Calculated properties

Tl₂UPuO₆ [Fm3̄m, No. 225] by DFT-r2SCAN -> VB effective density of states at 300 K 2e+20 per cm³, VB1–VB2 splitting in the spin channel of the VBM 0.20 eV, ΔE to VB top of opposite spin 0.68 eV